DFT results

[HSE06+SOC] GaAl7O12 (space group R-3), holes: Seebeck coefficient (1e+18 cm⁻³ doping, 900 K) = 840 μV/K, Seebeck coefficient (1e+19 cm⁻³ doping, 900 K) = 642 μV/K, Seebeck coefficient (1e+20 cm⁻³ doping, 900 K) = 444 μV/K, Seebeck coefficient (1e+21 cm⁻³ doping, 900 K) = 246 μV/K
[HSE06+SOC] Ba2SrHf2O7 (space group I4/mmm), holes: Seebeck coefficient (1e+18 cm⁻³ doping, 900 K) = 873 μV/K, Seebeck coefficient (1e+19 cm⁻³ doping, 900 K) = 675 μV/K, Seebeck coefficient (1e+20 cm⁻³ doping, 900 K) = 477 μV/K, Seebeck coefficient (1e+21 cm⁻³ doping, 900 K) = 279 μV/K
[r²SCAN+SOC] AgCuAl2O4 (space group P-6m2), electrons (remark: The undoped crystal's own electrons and holes change the coefficient by 10 μV/K or more up to 10¹⁸ per cm³ at 900 K, and the second set's often at heavier doping and lower temperature too. Those values hang on the gap, and on giving electrons and holes the same relaxation time. r2SCAN usually makes a gap too narrow. HSE06 gives these bands a gap of 2.34 eV): Seebeck coefficient (1e+18 cm⁻³ doping, 900 K) = -597 μV/K, Seebeck coefficient (1e+19 cm⁻³ doping, 900 K) = -433 μV/K, Seebeck coefficient (1e+20 cm⁻³ doping, 900 K) = -240 μV/K, Seebeck coefficient (1e+21 cm⁻³ doping, 900 K) = -73 μV/K
[HSE06+SOC] Cu4SiP8 (space group I4_1/a), n-type carriers: Seebeck coefficient (1e+18 cm⁻³ doping, 900 K) = -722 μV/K, Seebeck coefficient (1e+19 cm⁻³ doping, 900 K) = -524 μV/K, Seebeck coefficient (1e+20 cm⁻³ doping, 900 K) = -328 μV/K, Seebeck coefficient (1e+21 cm⁻³ doping, 900 K) = -143 μV/K
[HSE06+SOC] rhombohedral GeSb2Te4, n-type carriers: Seebeck coefficient (1e+19 cm⁻³ doping, 900 K) = -141 μV/K, Seebeck coefficient (1e+20 cm⁻³ doping, 900 K) = -204 μV/K, Seebeck coefficient (1e+21 cm⁻³ doping, 900 K) = -135 μV/K
[HSE06+SOC] HgCdTe2 (space group Cm), holes: Seebeck coefficient (1e+18 cm⁻³ doping, 900 K) = -55 μV/K, Seebeck coefficient (1e+19 cm⁻³ doping, 900 K) = 374 μV/K, Seebeck coefficient (1e+20 cm⁻³ doping, 900 K) = 218 μV/K, Seebeck coefficient (1e+21 cm⁻³ doping, 900 K) = 74 μV/K
[r²SCAN+SOC] BaLaGaS4 (space group P2_1/m), holes: Seebeck coefficient (1e+18 cm⁻³ doping, 900 K) = 666 μV/K, Seebeck coefficient (1e+19 cm⁻³ doping, 900 K) = 467 μV/K, Seebeck coefficient (1e+20 cm⁻³ doping, 900 K) = 271 μV/K, Seebeck coefficient (1e+21 cm⁻³ doping, 900 K) = 91 μV/K
[HSE06+SOC] KNbO3 (space group Amm2), holes: Seebeck coefficient (1e+18 cm⁻³ doping, 900 K) = 829 μV/K, Seebeck coefficient (1e+19 cm⁻³ doping, 900 K) = 631 μV/K, Seebeck coefficient (1e+20 cm⁻³ doping, 900 K) = 433 μV/K, Seebeck coefficient (1e+21 cm⁻³ doping, 900 K) = 238 μV/K
[HSE06+SOC] Zn2NF (space group Pna2_1), holes: Seebeck coefficient (1e+18 cm⁻³ doping, 900 K) = 817 μV/K, Seebeck coefficient (1e+19 cm⁻³ doping, 900 K) = 618 μV/K, Seebeck coefficient (1e+20 cm⁻³ doping, 900 K) = 420 μV/K, Seebeck coefficient (1e+21 cm⁻³ doping, 900 K) = 221 μV/K
[r²SCAN+SOC] Ca2Ga2Se2S3 (space group P-3m1), n-type carriers: Seebeck coefficient (1e+18 cm⁻³ doping, 900 K) = -446 μV/K, Seebeck coefficient (1e+19 cm⁻³ doping, 900 K) = -252 μV/K, Seebeck coefficient (1e+20 cm⁻³ doping, 900 K) = -84 μV/K
[HSE06+SOC] LiB2N2H11 (space group P2_1/c), n-type carriers: Seebeck coefficient (1e+18 cm⁻³ doping, 900 K) = -749 μV/K, Seebeck coefficient (1e+19 cm⁻³ doping, 900 K) = -550 μV/K, Seebeck coefficient (1e+20 cm⁻³ doping, 900 K) = -353 μV/K, Seebeck coefficient (1e+21 cm⁻³ doping, 900 K) = -160 μV/K
[r²SCAN+SOC] Ag2TeF6 (space group P4_2/mnm), n-type carriers: Seebeck coefficient (1e+18 cm⁻³ doping, 900 K) = -784 μV/K, Seebeck coefficient (1e+19 cm⁻³ doping, 900 K) = -585 μV/K, Seebeck coefficient (1e+20 cm⁻³ doping, 900 K) = -387 μV/K, Seebeck coefficient (1e+21 cm⁻³ doping, 900 K) = -188 μV/K
[HSE06+SOC] TiS (space group P-6m2), n-type carriers: Seebeck coefficient (1e+18 cm⁻³ doping, 900 K) = 32 μV/K, Seebeck coefficient (1e+19 cm⁻³ doping, 900 K) = 31 μV/K, Seebeck coefficient (1e+20 cm⁻³ doping, 900 K) = 27 μV/K, Seebeck coefficient (1e+21 cm⁻³ doping, 900 K) = -19 μV/K
[r²SCAN+SOC] hexagonal elpasolite Cs2NaGaF6, holes (remark: The holes are so heavy that they may hop rather than move in bands, which the calculation assumes): Seebeck coefficient (1e+18 cm⁻³ doping, 900 K) = 943 μV/K, Seebeck coefficient (1e+19 cm⁻³ doping, 900 K) = 745 μV/K, Seebeck coefficient (1e+20 cm⁻³ doping, 900 K) = 547 μV/K, Seebeck coefficient (1e+21 cm⁻³ doping, 900 K) = 349 μV/K
[r²SCAN+SOC] ZnO (space group P63mc), holes (remark: The undoped crystal's own electrons and holes change the coefficient by 10 μV/K or more up to 10¹⁸ per cm³ at 900 K, and the second set's often at heavier doping and lower temperature too. Those values hang on the gap, and on giving electrons and holes the same relaxation time. r2SCAN usually makes a gap too narrow): Seebeck coefficient (1e+18 cm⁻³ doping, 900 K) = 716 μV/K, Seebeck coefficient (1e+19 cm⁻³ doping, 900 K) = 604 μV/K, Seebeck coefficient (1e+20 cm⁻³ doping, 900 K) = 408 μV/K, Seebeck coefficient (1e+21 cm⁻³ doping, 900 K) = 220 μV/K
[HSE06+SOC] Zr3O3N2 (space group Cmcm), n-type carriers: Seebeck coefficient (1e+18 cm⁻³ doping, 900 K) = -711 μV/K, Seebeck coefficient (1e+19 cm⁻³ doping, 900 K) = -513 μV/K, Seebeck coefficient (1e+20 cm⁻³ doping, 900 K) = -317 μV/K, Seebeck coefficient (1e+21 cm⁻³ doping, 900 K) = -134 μV/K